DFT results

With r2SCAN, we obtain for the (110) surface plane of ZnInCrS₄ [#74] (outermost layer a half layer of Zn, subsurface S) a moment within spheres of topmost atoms (Cr) of 2.70 μB.

With r2SCAN, we obtain for the (001) surface plane of MnU₂N₃ [#71] (outermost layer N, subsurface U) a moment within spheres of topmost atoms (U) of 1.89 μB and a moment within spheres of topmost atoms (Mn) of 2.36 μB.

Calculations on the (001) surface plane of CaNi₂O₃(O₂) [#59] (outermost layer 2 O, subsurface Ca and O) with r2SCAN yield a moment within spheres of topmost atoms (Ni) of 0.82 μB.

Calculations on the (010) surface plane of Ca₂CoIrO₆ [#14] (outermost layer O, subsurface O, pattern: 1 of 2 that end so) with r²SCAN+U yield a moment within spheres of topmost atoms (Ir) of 0.94 μB and a moment within spheres of topmost atoms (Co) of 2.42 μB.

With r2SCAN, we obtain for the (103) surface plane of CeRh₂Ge₂ [#139] (outermost layer Rh, subsurface Ge) a moment within spheres of topmost atoms (Ce) of 0.97 μB.

Calculations on the (100) surface plane of L10 VPt (outermost layer a half layer of Pt, subsurface V) with r2SCAN yield a moment within spheres of topmost atoms (V) of 1.61 μB.

Calculations on the (110) surface of SrV3O7 [Pnma] (ending in O over V) with r²SCAN+U yield a moment within spheres of topmost atoms (V) of 1.19 μB.

With r²SCAN+U, we obtain for the (100) surface plane of BaNd₂CoO₅ [#71] (outermost layer BaNd₂CoO₅, subsurface BaNd₂CoO₅) (remark: 4f moments left out) a moment within spheres of topmost atoms (Co) of 2.48 μB.

With r²SCAN+U, we obtain for the (110) surface plane of Sr₂AlMoO₆ [#139] (outermost layer a half layer of Sr₂O₂, subsurface AlMoO₄ and Sr₂O₂) a moment within spheres of topmost atoms (Mo) of 0.46 μB.

Calculations on the (101̄0) surface plane of UPtAl [#189] (outermost layer U, subsurface Pt) with r2SCAN yield a moment within spheres of topmost atoms (U) of 2.63 μB.

With r2SCAN, we obtain for the (121) surface plane of FeIr₄ [#87] (outermost layer FeIr₄, subsurface FeIr₄) a moment within spheres of topmost atoms (Fe) of 3.40 μB.

With r2SCAN, we obtain for the (001) surface plane of CaCo₂As₂ [#139] (outermost layer a half layer of Ca, subsurface As) a moment within spheres of topmost atoms (Co) of 0.84 μB.

With r2SCAN, we obtain for the (111) surface plane of V₂MoFe [#225] (outermost layer a half layer of Fe, subsurface V) a moment within spheres of topmost atoms (Fe) of 2.83 μB, a moment within spheres of topmost atoms (V) of 1.67 μB and a moment within spheres of topmost atoms (Mo) of 0.64 μB.